Formula & Space group & Theory & Result \\
\hline
Mn3GeCl8 & R-3m & r2SCAN+U+rVV10 & Mn 3d electron count per atom (filled states) 5.2; manganese 3d band centre (filled states only, valence band top at zero) -3.22 eV; Ge 4s electron count per atom (filled states) 2.0; germanium 4s band centre (filled states only, valence band top at zero) -5.67 eV; Ge 4p electron count per atom (filled states) 1.5; Cl 3p electron count per atom (filled states) 5.5 \\
BaIn$_2$SnBr$_6$ & No. 146 & r2SCAN+rVV10 & Ba 5p electron count per atom (filled states) 6.0; barium 5p band centre (filled states only, valence band top at zero) -12.40 eV; In 5s electron count per atom (filled states) 1.9; indium 5s band centre (filled states only, valence band top at zero) -2.35 eV; In 5p electron count per atom (filled states) 1.0; Sn 5s electron count per atom (filled states) 1.9 \\
Li3Co3(PO4)4 & P1 & r2SCAN+U & Co 3d electron count per atom (filled states) 6.8; cobalt 3d band centre (filled states only, valence band top at zero) -4.37 eV; P 3p electron count per atom (filled states) 1.0; phosphorus 3p band centre (filled states only, valence band top at zero) -5.16 eV; O 2p electron count per atom (filled states) 5.1; oxygen 2p band centre (filled states only, valence band top at zero) -3.03 eV \\
CeSn2I8 & C2/m & r2SCAN+rVV10 & Ce 5d electron count per atom (filled states) 2.1; Ce 4f electron count per atom (filled states) 1.1; cerium 4f band centre (filled states only, valence band top at zero) -0.84 eV; Sn 5s electron count per atom (filled states) 1.9; tin 5s band centre (filled states only, valence band top at zero) -5.26 eV; Sn 5p electron count per atom (filled states) 1.7 \\
V$_3$RhIr$_2$ & No. 123 & DFT-r2SCAN & V 3d electron count per atom (filled states) 3.8; occupied V 3d band centre relative to E$_F$ -2.20 eV; Rh 4d electron count per atom (filled states) 8.3; occupied Rh 4d band centre relative to E$_F$ -3.20 eV; Ir 5d electron count per atom (filled states) 7.9; occupied Ir 5d band centre relative to E$_F$ -3.65 eV \\
Zr$_2$Co$_2$Al & No. 65 & DFT-r2SCAN & Zr 4d electron count per atom (filled states) 3.1; occupied Zr 4d band centre relative to E$_F$ -2.13 eV; Co 3d electron count per atom (filled states) 7.9; occupied Co 3d band centre relative to E$_F$ -1.87 eV; Al 3p electron count per atom (filled states) 2.4; occupied Al 3p band centre relative to E$_F$ -2.43 eV \\
CsRb$_2$TlCl$_6$ & No. 148 & r2SCAN+rVV10 & Tl 6p electron count per atom (filled states) 1.3; Cl 3p electron count per atom (filled states) 5.6; chlorine 3p band centre (filled states only, valence band top at zero) -0.66 eV \\
C$_6$H$_{10}$FNO$_4$ & No. 2 & r2SCAN+rVV10 & N 2p electron count per atom (filled states) 3.8; nitrogen 2p band centre (filled states only, valence band top at zero) -4.63 eV; F 2p electron count per atom (filled states) 5.3; fluorine 2p band centre (filled states only, valence band top at zero) -4.54 eV \\
Sr$_2$PdAu$_3$Sn$_4$ & No. 115 & DFT-r2SCAN & Pd 4d electron count per atom (filled states) 9.4; occupied Pd 4d band centre relative to E$_F$ -2.99 eV; Au 5d electron count per atom (filled states) 9.7; occupied Au 5d band centre relative to E$_F$ -5.11 eV; Sn 5s electron count per atom (filled states) 1.6; occupied Sn 5s band centre relative to E$_F$ -7.44 eV \\
ScZrZn$_2$Ga$_2$ & No. 164 & DFT-r2SCAN & Sc 3d electron count per atom (filled states) 2.0; occupied Sc 3d band centre relative to E$_F$ -1.82 eV; Zr 4d electron count per atom (filled states) 3.3; occupied Zr 4d band centre relative to E$_F$ -2.04 eV; Zn 3d electron count per atom (filled states) 9.9; occupied Zn 3d band centre relative to E$_F$ -7.66 eV \\
Ti$_3$CSe$_3$ & No. 11 & DFT-r2SCAN & Ti 3d electron count per atom (filled states) 2.8; occupied Ti 3d band centre relative to E$_F$ -2.77 eV; C 2p electron count per atom (filled states) 3.4; occupied C 2p band centre relative to E$_F$ -3.55 eV; Se 4p electron count per atom (filled states) 4.5; occupied Se 4p band centre relative to E$_F$ -3.27 eV \\
NbRuAs & Pnma & DFT-r2SCAN & As 4p electron count per atom (filled states) 3.4; occupied As 4p band centre relative to E$_F$ -5.38 eV \\
Ag2InF6 & P21/c & DFT-r2SCAN & F 2p electron count per atom (filled states) 5.6; occupied F 2p band centre relative to E$_F$ -3.82 eV \\
Nb$_2$MnPd & No. 123 & DFT-r2SCAN & Nb 4d electron count per atom (filled states) 4.3; occupied Nb 4d band centre relative to E$_F$ -2.16 eV; Mn 3d electron count per atom (filled states) 5.5; occupied Mn 3d band centre relative to E$_F$ -2.78 eV; Pd 4d electron count per atom (filled states) 9.2; occupied Pd 4d band centre relative to E$_F$ -3.62 eV \\
LaCo$_4$Cu & No. 187 & DFT-r2SCAN & La 5d electron count per atom (filled states) 2.6; occupied La 5d band centre relative to E$_F$ -2.86 eV; La 4f electron count per atom (filled states) 0.2; occupied La 4f band centre relative to E$_F$ -1.94 eV; Co 3d electron count per atom (filled states) 7.8; occupied Co 3d band centre relative to E$_F$ -2.36 eV \\
C11H9N5S & P-1 & r2SCAN+rVV10 & S 3p electron count per atom (filled states) 4.4; sulfur 3p band centre (filled states only, valence band top at zero) -1.51 eV \\
Sc$_5$SbSe$_5$ & No. 12 & DFT-r2SCAN & Sc 3d electron count per atom (filled states) 1.8; occupied Sc 3d band centre relative to E$_F$ -3.43 eV; Sb 5s electron count per atom (filled states) 1.5; occupied Sb 5s band centre relative to E$_F$ -10.35 eV; Sb 5p electron count per atom (filled states) 4.0; occupied Sb 5p band centre relative to E$_F$ -3.26 eV \\
Sn6SiO8 & P63mc & DFT-r2SCAN & Sn 5s electron count per atom (filled states) 1.5; tin 5s band centre (filled states only, valence band top at zero) -4.28 eV; Sn 5p electron count per atom (filled states) 1.3; tin 5p band centre (filled states only, valence band top at zero) -3.02 eV; Si 3p electron count per atom (filled states) 0.9; silicon 3p band centre (filled states only, valence band top at zero) -5.33 eV \\
BiSb2 & P-3m1 & r2SCAN+rVV10 & Sb 5p electron count per atom (filled states) 3.2; occupied Sb 5p band centre relative to E$_F$ -3.19 eV \\
VMnFe$_4$Si$_2$ & No. 166 & DFT-r2SCAN & V 3d electron count per atom (filled states) 3.9; occupied V 3d band centre relative to E$_F$ -3.27 eV; Mn 3d electron count per atom (filled states) 5.7; occupied Mn 3d band centre relative to E$_F$ -2.77 eV; Fe 3d electron count per atom (filled states) 7.1; occupied Fe 3d band centre relative to E$_F$ -2.30 eV \\
Y$_3$Pd$_3$Ga & No. 12 & DFT-r2SCAN & Ga 4p electron count per atom (filled states) 2.3; occupied Ga 4p band centre relative to E$_F$ -2.67 eV \\
UPuN2 & R-3m & DFT-r2SCAN & U 6d electron count per atom (filled states) 1.9; occupied U 6d band centre relative to E$_F$ -3.20 eV; U 5f electron count per atom (filled states) 2.7; occupied U 5f band centre relative to E$_F$ -1.04 eV; Pu 6d electron count per atom (filled states) 1.7; occupied Pu 6d band centre relative to E$_F$ -2.57 eV \\
Rb$_4$PbP$_2$Se$_8$ & No. 72 & r2SCAN+rVV10 & Se 4p electron count per atom (filled states) 4.7; selenium 4p band centre (filled states only, valence band top at zero) -1.76 eV \\
LaScNi$_2$Ge$_2$ & No. 164 & DFT-r2SCAN & Ni 3d electron count per atom (filled states) 8.9; occupied Ni 3d band centre relative to E$_F$ -1.86 eV; Ge 4s electron count per atom (filled states) 1.4; occupied Ge 4s band centre relative to E$_F$ -8.85 eV; Ge 4p electron count per atom (filled states) 3.2; occupied Ge 4p band centre relative to E$_F$ -2.74 eV \\
VW$_2$Mn$_5$B$_2$ & No. 127 & DFT-r2SCAN & B 2p electron count per atom (filled states) 2.7; occupied B 2p band centre relative to E$_F$ -4.54 eV \\
TlLaCdCl6 & P-31c & r2SCAN+rVV10 & Cd 4d electron count per atom (filled states) 10; cadmium 4d band centre (filled states only, valence band top at zero) -6.97 eV; Cl 3p electron count per atom (filled states) 5.5; chlorine 3p band centre (filled states only, valence band top at zero) -1.79 eV \\
LaMgPd & No. 62 & DFT-r2SCAN & La 5d electron count per atom (filled states) 2.4; occupied La 5d band centre relative to E$_F$ -1.94 eV; La 4f electron count per atom (filled states) 0.2; occupied La 4f band centre relative to E$_F$ -1.74 eV; Pd 4d electron count per atom (filled states) 9.4; occupied Pd 4d band centre relative to E$_F$ -3.34 eV \\
MgIrGa & No. 187 & DFT-r2SCAN & Ir 5d electron count per atom (filled states) 8.3; occupied Ir 5d band centre relative to E$_F$ -2.62 eV; Ga 4s electron count per atom (filled states) 1.3; occupied Ga 4s band centre relative to E$_F$ -7.01 eV; Ga 4p electron count per atom (filled states) 2.5; occupied Ga 4p band centre relative to E$_F$ -3.87 eV \\
TaRhCuGa & No. 216 & DFT-r2SCAN & Ta 5d electron count per atom (filled states) 4.0; tantalum 5d band centre (filled states only, valence band top at zero) -2.92 eV; Rh 4d electron count per atom (filled states) 8.3; rhodium 4d band centre (filled states only, valence band top at zero) -3.32 eV; Cu 3d electron count per atom (filled states) 9.7; copper 3d band centre (filled states only, valence band top at zero) -3.47 eV \\
BaCaTa$_2$O$_7$ & No. 71 & DFT-r2SCAN & Ba 5p electron count per atom (filled states) 5.9; barium 5p band centre (filled states only, valence band top at zero) -10.31 eV; Ta 5d electron count per atom (filled states) 2.4; tantalum 5d band centre (filled states only, valence band top at zero) -3.74 eV; O 2p electron count per atom (filled states) 5.0; oxygen 2p band centre (filled states only, valence band top at zero) -2.28 eV \\
Zr$_6$Co$_2$Ir & No. 71 & DFT-r2SCAN & Zr 4d electron count per atom (filled states) 3.1; occupied Zr 4d band centre relative to E$_F$ -2.01 eV; Co 3d electron count per atom (filled states) 7.9; occupied Co 3d band centre relative to E$_F$ -2.05 eV; Ir 5d electron count per atom (filled states) 7.9; occupied Ir 5d band centre relative to E$_F$ -3.19 eV \\
BaScBi$_2$ & No. 12 & r2SCAN+rVV10 & Bi 6p electron count per atom (filled states) 4.2; occupied Bi 6p band centre relative to E$_F$ -1.68 eV \\